Calculated properties

Calculations on CB electrons in CrGa4 (#229) with r²SCAN+SOC (remark: The undoped crystal's own electrons and holes change the coefficient by 10 μV/K or more up to 10²⁰ per cm³ at 300 K, up to 10²⁰ at 600 K and up to 10²⁰ at 900 K, and the second set's often at heavier doping and lower temperature too. Those values, of which some even have their sign reversed, hang on the overlap, and on giving electrons and holes the same relaxation time. HSE06 gives these bands no gap) yield a Seebeck coefficient at 600 K (doping 1e+18 per cm³) of 26 μV/K, a Seebeck coefficient at 600 K (doping 1e+19 per cm³) of 25 μV/K, a Seebeck coefficient at 600 K (doping 1e+20 per cm³) of 16 μV/K and a Seebeck coefficient at 600 K (doping 1e+21 per cm³) of -36 μV/K.

With r²SCAN+SOC, we obtain for CB electrons in GaSnF5 (#15) a Seebeck coefficient at 600 K (doping 1e+18 per cm³) of -634 μV/K, a Seebeck coefficient at 600 K (doping 1e+19 per cm³) of -437 μV/K, a Seebeck coefficient at 600 K (doping 1e+20 per cm³) of -249 μV/K and a Seebeck coefficient at 600 K (doping 1e+21 per cm³) of -105 μV/K.

Calculations on p-type conduction in niobium oxytrichloride (NbOCl3) (#113) with r²SCAN+SOC (remark: The holes are so heavy that they may hop rather than move in bands, which the calculation assumes) yield a Seebeck coefficient at 600 K (doping 1e+18 per cm³) of 851 μV/K, a Seebeck coefficient at 600 K (doping 1e+19 per cm³) of 652 μV/K, a Seebeck coefficient at 600 K (doping 1e+20 per cm³) of 454 μV/K and a Seebeck coefficient at 600 K (doping 1e+21 per cm³) of 256 μV/K.

With HSE06+SOC, we obtain for CB electrons in BYF (BaY2F8) (#12) a Seebeck coefficient at 600 K (doping 1e+18 per cm³) of -613 μV/K, a Seebeck coefficient at 600 K (doping 1e+19 per cm³) of -417 μV/K, a Seebeck coefficient at 600 K (doping 1e+20 per cm³) of -234 μV/K and a Seebeck coefficient at 600 K (doping 1e+21 per cm³) of -112 μV/K.